DFT results

Formula & Space group & System & Functional & Remark & Result \\
\hline
Sr$_{4}$Bi$_{2}$O (strontium bismuth oxide) & I4/mmm & vacant O site (Va$_\text{O}$), growth conditions most conducive to defect formation & r²SCAN+rVV10 with HSE06 band edges & further charges may be stable; By its imaginary polar vibration the perfect crystal would distort at 0 K, and these numbers are for the undistorted form & formation energy with Fermi level at valence band top (charge +2) -0.61 eV; formation energy with Fermi level at valence band top (charge +1) -0.81 eV; formation energy with Fermi level at valence band top (charge 0) 0.31 eV \\
AgTaO3 & R-3c & Ti on Ta's site, in equilibrium with the phases into which the crystal would decompose & r²SCAN with HSE06 band edges & further charges may be stable & formation energy with Fermi level at valence band top (charge -1) 1.79 eV; formation energy with Fermi level at valence band top (charge -2) 5.07 eV \\